We ran r²SCAN on Cu2MgY2 (P4/mbm) and found that its main component Vzz of the EFG tensor at Cu is 4.16 ×10²¹ V/m², its ηQ(Cu) is 0.45, its absolute value of the nuclear quadrupole coupling constant of copper is 22.1 MHz and its highest Cu NQR frequency is 11.4 MHz.
We ran r2SCAN+rVV10 on Ba7Fe6S14 (C2/c) and found that its hull distance is 0.0 meV atom⁻¹, its cohesive energy of the solid is 4.88 eV atom⁻¹ and its density ρ is 4.25 g/cm^3.
We ran r²SCAN on Co2RuZr3 (Cmmm) and found that its ρ × λ (worst axis) is 16.2 ×10⁻¹⁶ Ω m² and its spin polarization of the current is 19 %.
When Co3F4O2 (P-1) is calculated with r2SCAN+U, the calculated energy gap is 0.95 eV.